DFT results

Within r2SCAN with HSE06 band edges, Cl$_\text{O}$ in Bi$_{10}$Mo$_{3}$O$_{24}$ in C2, no. 5 (4c position, (x, y, z) = (0.18, 0.14, 0.84), growth chemical potentials minimizing the defect's E$_{form}$) (remark: further charges may be stable) is found to have an E$_{form}$ (E$_{F}$ at midgap) of 1.30 eV.